First-principles data

Cu₃VTeS₃ (space group No. 160) by r2SCAN meta-GGA -> bulk over shear modulus 1.64, longitudinal sound speed 4.19 km/s, transverse sound speed 2.43 km/s, mean sound speed 2.69 km/s, Debye temperature 291 K, minimum lattice thermal conductivity 0.66 W/(m K)
RbFeBP₂O₈(OH) (space group No. 14) by r2SCAN+U -> bulk over shear modulus 1.51, longitudinal sound speed 5.01 km/s, transverse sound speed 2.97 km/s, mean sound speed 3.29 km/s, Debye temperature 422 K, minimum lattice thermal conductivity 1.1 W/(m K)
Y₃RhPt₂GaSn₂ (space group No. 38) by r2SCAN meta-GGA (remark: metallic, and in good metals electrons carry most of the heat) -> bulk over shear modulus 2.43, longitudinal sound speed 4.37 km/s, transverse sound speed 2.26 km/s, mean sound speed 2.53 km/s, Debye temperature 274 K, minimum lattice thermal conductivity 0.66 W/(m K)
La4TiO4Se4 (space group C2/m) by r2SCAN meta-GGA -> bulk over shear modulus 1.89, longitudinal sound speed 4.57 km/s, transverse sound speed 2.55 km/s, mean sound speed 2.83 km/s, Debye temperature 301 K, minimum lattice thermal conductivity 0.68 W/(m K)
BaCa₂Ag₂ (space group No. 36) by r2SCAN meta-GGA (remark: metallic, and in good metals electrons carry most of the heat) -> bulk over shear modulus 2.99, longitudinal sound speed 2.98 km/s, transverse sound speed 1.44 km/s, mean sound speed 1.61 km/s, Debye temperature 149 K, minimum lattice thermal conductivity 0.31 W/(m K)
ganomalite (Ca₅Pb₉MnSi₉O₃₃) by r2SCAN+U -> bulk over shear modulus 1.45, longitudinal sound speed 4.04 km/s, transverse sound speed 2.42 km/s, mean sound speed 2.68 km/s, Debye temperature 324 K, minimum lattice thermal conductivity 0.82 W/(m K)
C₅H₅NCl₂ (space group No. 11) by r2SCAN+rVV10 -> bulk over shear modulus 2.47, longitudinal sound speed 3.78 km/s, transverse sound speed 1.94 km/s, mean sound speed 2.17 km/s, Debye temperature 286 K, minimum lattice thermal conductivity 0.83 W/(m K)
MgFeGaO4 (space group Imma) by r2SCAN+U -> bulk over shear modulus 2.26, longitudinal sound speed 7.72 km/s, transverse sound speed 4.07 km/s, mean sound speed 4.55 km/s, Debye temperature 617 K, minimum lattice thermal conductivity 1.8 W/(m K)
Y₆MgS₈ (space group No. 225) by r2SCAN meta-GGA (remark: metallic, and in good metals electrons carry most of the heat) -> bulk over shear modulus 1.64, longitudinal sound speed 6.22 km/s, transverse sound speed 3.61 km/s, mean sound speed 4.01 km/s, Debye temperature 425 K, minimum lattice thermal conductivity 0.95 W/(m K)
Na₃PtH₄ (space group No. 63) by r2SCAN meta-GGA (remark: metallic, and in good metals electrons carry most of the heat) -> bulk over shear modulus 1.77, longitudinal sound speed 3.40 km/s, transverse sound speed 1.93 km/s, mean sound speed 2.15 km/s, Debye temperature 264 K, minimum lattice thermal conductivity 0.69 W/(m K)
LaCo2In5 (space group Immm) by r2SCAN meta-GGA (remark: metallic, and in good metals electrons carry most of the heat) -> bulk over shear modulus 1.98, longitudinal sound speed 3.81 km/s, transverse sound speed 2.09 km/s, mean sound speed 2.33 km/s, Debye temperature 249 K, minimum lattice thermal conductivity 0.57 W/(m K)
LuOsB₄ (space group No. 55) by r2SCAN meta-GGA (remark: metallic, and in good metals electrons carry most of the heat) -> bulk over shear modulus 1.32, longitudinal sound speed 6.65 km/s, transverse sound speed 4.08 km/s, mean sound speed 4.51 km/s, Debye temperature 625 K, minimum lattice thermal conductivity 1.8 W/(m K)
NiPd2Pt (space group P4mm) by r2SCAN meta-GGA (remark: metallic, and in good metals electrons carry most of the heat) -> bulk over shear modulus 2.56, longitudinal sound speed 4.78 km/s, transverse sound speed 2.42 km/s, mean sound speed 2.72 km/s, Debye temperature 335 K, minimum lattice thermal conductivity 0.92 W/(m K)
AgMn₂S₄ (space group No. 227) by r2SCAN meta-GGA (remark: metallic, and in good metals electrons carry most of the heat) -> bulk over shear modulus 4.24, longitudinal sound speed 4.90 km/s, transverse sound speed 2.08 km/s, mean sound speed 2.35 km/s, Debye temperature 262 K, minimum lattice thermal conductivity 0.71 W/(m K)
Y₃ScAs₄ (space group No. 65) by r2SCAN meta-GGA (remark: metallic, and in good metals electrons carry most of the heat) -> bulk over shear modulus 1.45, longitudinal sound speed 5.47 km/s, transverse sound speed 3.28 km/s, mean sound speed 3.63 km/s, Debye temperature 376 K, minimum lattice thermal conductivity 0.81 W/(m K)
cadmium oxide (CdO) (space group No. 194) by r2SCAN meta-GGA -> bulk over shear modulus 4.78, longitudinal sound speed 4.70 km/s, transverse sound speed 1.90 km/s, mean sound speed 2.15 km/s, Debye temperature 258 K, minimum lattice thermal conductivity 0.77 W/(m K) [measured: CdO (cubic, Fm-3m): Debye temperature = 415 K]
perovskite YGaO₃ (space group No. 62) by r2SCAN meta-GGA -> bulk over shear modulus 2.13, longitudinal sound speed 7.22 km/s, transverse sound speed 3.88 km/s, mean sound speed 4.34 km/s, Debye temperature 581 K, minimum lattice thermal conductivity 1.7 W/(m K)
Ag₂Mn(BO₃)₂ (space group No. 148) by r2SCAN+U -> bulk over shear modulus 3.30, longitudinal sound speed 5.71 km/s, transverse sound speed 2.65 km/s, mean sound speed 2.99 km/s, Debye temperature 406 K, minimum lattice thermal conductivity 1.3 W/(m K)
C10H18Cu3N4O16P4 (space group P-1) by r2SCAN+rVV10 -> bulk over shear modulus 2.29, longitudinal sound speed 5.38 km/s, transverse sound speed 2.83 km/s, mean sound speed 3.16 km/s, Debye temperature 452 K, minimum lattice thermal conductivity 1.4 W/(m K)
MgSn₂F₆ (space group No. 14) by r2SCAN meta-GGA -> bulk over shear modulus 1.28, longitudinal sound speed 2.34 km/s, transverse sound speed 1.45 km/s, mean sound speed 1.60 km/s, Debye temperature 179 K, minimum lattice thermal conductivity 0.42 W/(m K)
Ca₅LaGa₆ (space group No. 65) by r2SCAN meta-GGA (remark: metallic, and in good metals electrons carry most of the heat) -> bulk over shear modulus 1.53, longitudinal sound speed 4.43 km/s, transverse sound speed 2.61 km/s, mean sound speed 2.90 km/s, Debye temperature 296 K, minimum lattice thermal conductivity 0.63 W/(m K)
Sr₆Ge₂ON (space group No. 225) by r2SCAN+rVV10 (remark: metallic, and in good metals electrons carry most of the heat) -> bulk over shear modulus 1.46, longitudinal sound speed 4.69 km/s, transverse sound speed 2.80 km/s, mean sound speed 3.10 km/s, Debye temperature 311 K, minimum lattice thermal conductivity 0.65 W/(m K)
Ca₂BN₂F (space group No. 62) by r2SCAN meta-GGA -> bulk over shear modulus 2.69, longitudinal sound speed 6.76 km/s, transverse sound speed 3.37 km/s, mean sound speed 3.78 km/s, Debye temperature 469 K, minimum lattice thermal conductivity 1.3 W/(m K)
TiCoBi (space group No. 216) by r2SCAN meta-GGA -> bulk over shear modulus 2.18, longitudinal sound speed 4.73 km/s, transverse sound speed 2.52 km/s, mean sound speed 2.82 km/s, Debye temperature 321 K, minimum lattice thermal conductivity 0.80 W/(m K)